r2SCAN gives ilmenite-type lithium metatantalate (R-3) a volume of the unit cell (hexagonal axes, 30 atoms) of 335.1 Å³.

SevenNet-l3i5 (machine-learned potential) gives MgZn3TeS2Se (Amm2) a unit cell volume of 386.8 Å³, a number of formula units Z of 2 and a volume per atom of 24.17 Å³.

PET-MAD-S 1.6 (machine-learned potential) predicts that thallium lead triiodide (TlPbI3) (Cmcm) has a unit cell volume (Z = 4) of 844.4 Å³.

r2SCAN predicts that NaAgAl2Se4 (I-4) has a unit cell volume (16 atoms) of 408.2 Å³.